Computed values

When TaPt$_{6}$Cu$_{2}$ in P-31m, #162 is calculated with r2SCAN meta-GGA, the volume of the conventional unit cell (9 atoms) is 133.7 Å³.

When Se2PtS6 in C2/m is calculated with HSE06+D3(BJ), the volume of the conventional unit cell is 353.9 Å³ and the number of atoms in the cell is 18.

When Nb$_{2}$MoS$_{8}$ in C2/m, #12 is calculated with r2SCAN meta-GGA, the volume of the conventional unit cell is 559.6 Å³ and the number of atoms in the cell is 22.

We ran DFT (PBEsol) on Nb$_{2}$TiMo$_{4}$ in R3m, #160 and found that its volume of the conventional unit cell (hexagonal axes, 21 atoms) is 333.3 Å³ and its volume per atom is 15.87 Å³.